ordered AgBSe<sub>0.5</sub>Te<sub>1.5</sub> (C2), (001) biaxial strain, ε = +1.5% by r²SCAN → d<sub>max</sub> from B to its first coordination shell 2.323 angstrom, strain perpendicular to the (001) plane -1.499 %